Computed values

When Hf<sub>3</sub>Co<sub>2</sub>Ni [Cmmm] is calculated with r2SCAN, the ΔE<sub>hull</sub> is 61 meV/atom, the cohesive energy E<sub>c</sub> is 5.91 eV/atom, the DOS(E<sub>F</sub>) is 0.61 per eV per atom, the unrenormalized Sommerfeld coefficient γ<sub>0</sub> is 8.64 mJ/(mol K²), the mass per unit volume is 12.41 g/cm3 and the heat of formation with spin-orbit effects included is -0.391 eV/atom.
When Nb<sub>3</sub>C<sub>2</sub> [Fddd] is calculated with r2SCAN, the ΔE<sub>hull</sub> is 21 meV/atom, the cohesive energy E<sub>c</sub> is 7.54 eV/atom, the DOS(E<sub>F</sub>) is 0.54 per eV per atom, the unrenormalized Sommerfeld coefficient γ<sub>0</sub> is 6.35 mJ/(mol K²) and the mass per unit volume is 7.66 g/cm3.
We ran r2SCAN on LaAuZn<sub>2</sub>Ge [Imm2] and found that its ΔE<sub>hull</sub> is 39 meV/atom, its cohesive energy E<sub>c</sub> is 3.45 eV/atom, its DOS(E<sub>F</sub>) is 0.33 per eV per atom, its unrenormalized Sommerfeld coefficient γ<sub>0</sub> is 3.90 mJ/(mol K²), its mass per unit volume is 8.98 g/cm3 and its heat of formation with spin-orbit effects included is -0.621 eV/atom.
We ran r2SCAN on LaPdAu<sub>2</sub>Zn<sub>2</sub> [Cmmm] and found that its ΔE<sub>hull</sub> is 69 meV/atom, its cohesive energy E<sub>c</sub> is 3.58 eV/atom, its DOS(E<sub>F</sub>) is 0.51 per eV per atom, its unrenormalized Sommerfeld coefficient γ<sub>0</sub> is 7.20 mJ/(mol K²), its mass per unit volume is 11.12 g/cm3 and its heat of formation with spin-orbit effects included is -0.626 eV/atom.
When SrPd<sub>2</sub>Sb [R-3m] is calculated with r2SCAN, the ΔE<sub>hull</sub> is 50 meV/atom, the cohesive energy E<sub>c</sub> is 3.94 eV/atom, the DOS(E<sub>F</sub>) is 0.44 per eV per atom, the unrenormalized Sommerfeld coefficient γ<sub>0</sub> is 4.16 mJ/(mol K²), the mass per unit volume is 7.34 g/cm3 and the heat of formation with spin-orbit effects included is -0.795 eV/atom.
When Sc<sub>3</sub>RhGa<sub>12</sub> [P4/mmm] is calculated with r2SCAN, the ΔE<sub>hull</sub> is 90 meV/atom, the cohesive energy E<sub>c</sub> is 3.65 eV/atom, the DOS(E<sub>F</sub>) is 0.38 per eV per atom, the unrenormalized Sommerfeld coefficient γ<sub>0</sub> is 14.4 mJ/(mol K²) and the mass per unit volume is 6.80 g/cm3.
We ran r2SCAN on Sc<sub>6</sub>Ge<sub>2</sub>Se<sub>3</sub>S [C2/m] and found that its ΔE<sub>hull</sub> is 12 meV/atom, its cohesive energy E<sub>c</sub> is 5.17 eV/atom, its DOS(E<sub>F</sub>) is 0.32 per eV per atom, its unrenormalized Sommerfeld coefficient γ<sub>0</sub> is 9.0 mJ/(mol K²) and its mass per unit volume is 4.67 g/cm3.
When Sr<sub>2</sub>RhAg [Amm2] is calculated with r2SCAN, the ΔE<sub>hull</sub> is 48 meV/atom, the cohesive energy E<sub>c</sub> is 3.19 eV/atom, the DOS(E<sub>F</sub>) is 0.26 per eV per atom, the unrenormalized Sommerfeld coefficient γ<sub>0</sub> is 2.40 mJ/(mol K²) and the mass per unit volume is 5.70 g/cm3.
When La6NiIn2 [P-62m] is calculated with r2SCAN, the ΔE<sub>hull</sub> is 36 meV/atom, the cohesive energy E<sub>c</sub> is 4.06 eV/atom, the DOS(E<sub>F</sub>) is 0.80 per eV per atom, the unrenormalized Sommerfeld coefficient γ<sub>0</sub> is 16.83 mJ/(mol K²) and the mass per unit volume is 6.55 g/cm3.
When Zr<sub>3</sub>Ir<sub>2</sub>Cu [Cmmm] is calculated with r2SCAN, the ΔE<sub>hull</sub> is 96 meV/atom, the cohesive energy E<sub>c</sub> is 6.52 eV/atom, the DOS(E<sub>F</sub>) is 0.63 per eV per atom, the unrenormalized Sommerfeld coefficient γ<sub>0</sub> is 8.88 mJ/(mol K²), the mass per unit volume is 11.3 g/cm3 and the heat of formation with spin-orbit effects included is -0.650 eV/atom.
We ran r2SCAN on Sc<sub>2</sub>SiS [Cmcm] and found that its ΔE<sub>hull</sub> is 0.0 meV/atom, its cohesive energy E<sub>c</sub> is 5.42 eV/atom, its DOS(E<sub>F</sub>) is 0.44 per eV per atom, its unrenormalized Sommerfeld coefficient γ<sub>0</sub> is 4.16 mJ/(mol K²) and its mass per unit volume is 3.48 g/cm3.
We ran r²SCAN+rVV10 on WMo<sub>2</sub>Te<sub>2</sub>S<sub>4</sub> [P3m1] and found that its ΔE<sub>hull</sub> is 86 meV/atom, its cohesive energy E<sub>c</sub> is 4.84 eV/atom, its DOS(E<sub>F</sub>) is 0.07 per eV per atom, its unrenormalized Sommerfeld coefficient γ<sub>0</sub> is 1.44 mJ/(mol K²), its mass per unit volume is 6.69 g/cm3 and its heat of formation with spin-orbit effects included is -0.641 eV/atom.
We ran r2SCAN on Zr<sub>9</sub>In<sub>2</sub>Sn [P4/mmm] and found that its ΔE<sub>hull</sub> is 10 meV/atom, its cohesive energy E<sub>c</sub> is 5.27 eV/atom, its DOS(E<sub>F</sub>) is 0.64 per eV per atom, its unrenormalized Sommerfeld coefficient γ<sub>0</sub> is 18.0 mJ/(mol K²), its mass per unit volume is 7.28 g/cm3 and its heat of formation with spin-orbit effects included is -0.332 eV/atom.
When CaMg2Pt2 [P4/mbm] is calculated with r2SCAN, the ΔE<sub>hull</sub> is 76 meV/atom, the cohesive energy E<sub>c</sub> is 4.19 eV/atom, the DOS(E<sub>F</sub>) is 0.35 per eV per atom, the unrenormalized Sommerfeld coefficient γ<sub>0</sub> is 4.10 mJ/(mol K²), the mass per unit volume is 8.76 g/cm3 and the heat of formation with spin-orbit effects included is -0.785 eV/atom.
When LuCo3B2 [P6/mmm] is calculated with r2SCAN, the ΔE<sub>hull</sub> is 7 meV/atom, the cohesive energy E<sub>c</sub> is 5.59 eV/atom, the DOS(E<sub>F</sub>) is 0.35 per eV per atom, the unrenormalized Sommerfeld coefficient γ<sub>0</sub> is 4.92 mJ/(mol K²) and the mass per unit volume is 9.89 g/cm3. Experiment gives it a Sommerfeld coefficient of 12.42 mJ/(mol K²) (specific heat).
We ran r²SCAN+rVV10 on NaBaAs<sub>2</sub> [Pnma] and found that its ΔE<sub>hull</sub> is 42 meV/atom, its cohesive energy E<sub>c</sub> is 3.25 eV/atom, its DOS(E<sub>F</sub>) is 0.23 per eV per atom, its unrenormalized Sommerfeld coefficient γ<sub>0</sub> is 2.20 mJ/(mol K²) and its mass per unit volume is 4.62 g/cm3.
When Mn<sub>2</sub>VS<sub>4</sub> [P-1] is calculated with r2SCAN, the ΔE<sub>hull</sub> is 42 meV/atom, the cohesive energy E<sub>c</sub> is 4.33 eV/atom, the DOS(E<sub>F</sub>) is 0.19 per eV per atom, the unrenormalized Sommerfeld coefficient γ<sub>0</sub> is 3.08 mJ/(mol K²) and the mass per unit volume is 3.92 g/cm3.
We ran r2SCAN on Ti6CoTe2 [P-62m] and found that its ΔE<sub>hull</sub> is 26 meV/atom, its cohesive energy E<sub>c</sub> is 4.61 eV/atom, its DOS(E<sub>F</sub>) is 0.77 per eV per atom, its unrenormalized Sommerfeld coefficient γ<sub>0</sub> is 16.29 mJ/(mol K²), its mass per unit volume is 6.44 g/cm3 and its heat of formation with spin-orbit effects included is -0.453 eV/atom.
When Hf<sub>6</sub>CoRh<sub>5</sub> [Cmmm] is calculated with r2SCAN, the ΔE<sub>hull</sub> is 59 meV/atom, the cohesive energy E<sub>c</sub> is 6.64 eV/atom, the DOS(E<sub>F</sub>) is 0.72 per eV per atom, the unrenormalized Sommerfeld coefficient γ<sub>0</sub> is 20.4 mJ/(mol K²), the mass per unit volume is 13.34 g/cm3 and the heat of formation with spin-orbit effects included is -0.806 eV/atom.
When Sr<sub>4</sub>SnSi<sub>3</sub> [Pmm2] is calculated with r2SCAN, the ΔE<sub>hull</sub> is 32 meV/atom, the cohesive energy E<sub>c</sub> is 3.63 eV/atom, the DOS(E<sub>F</sub>) is 0.32 per eV per atom, the unrenormalized Sommerfeld coefficient γ<sub>0</sub> is 6.08 mJ/(mol K²), the mass per unit volume is 3.89 g/cm3 and the heat of formation with spin-orbit effects included is -0.578 eV/atom.
When Ti<sub>5</sub>Sb [Cmmm] is calculated with r2SCAN, the ΔE<sub>hull</sub> is 29 meV/atom, the cohesive energy E<sub>c</sub> is 4.59 eV/atom, the DOS(E<sub>F</sub>) is 0.89 per eV per atom, the unrenormalized Sommerfeld coefficient γ<sub>0</sub> is 12.60 mJ/(mol K²), the mass per unit volume is 5.61 g/cm3 and the heat of formation with spin-orbit effects included is -0.265 eV/atom.
We ran r2SCAN on Ba<sub>3</sub>MgAg<sub>2</sub> [P4/mmm] and found that its ΔE<sub>hull</sub> is 42 meV/atom, its cohesive energy E<sub>c</sub> is 2.42 eV/atom, its DOS(E<sub>F</sub>) is 0.91 per eV per atom, its unrenormalized Sommerfeld coefficient γ<sub>0</sub> is 12.90 mJ/(mol K²) and its mass per unit volume is 4.95 g/cm3.
When Li2CrZr2S6 [C2/m] is calculated with r2SCAN, the ΔE<sub>hull</sub> is 32 meV/atom, the cohesive energy E<sub>c</sub> is 4.83 eV/atom, the DOS(E<sub>F</sub>) is 0.26 per eV per atom, the unrenormalized Sommerfeld coefficient γ<sub>0</sub> is 6.8 mJ/(mol K²) and the mass per unit volume is 3.54 g/cm3.
When YNiIn<sub>5</sub> [P4/mmm] is calculated with r2SCAN, the ΔE<sub>hull</sub> is 2 meV/atom, the cohesive energy E<sub>c</sub> is 3.35 eV/atom, the DOS(E<sub>F</sub>) is 0.43 per eV per atom, the unrenormalized Sommerfeld coefficient γ<sub>0</sub> is 7.21 mJ/(mol K²) and the mass per unit volume is 7.68 g/cm3.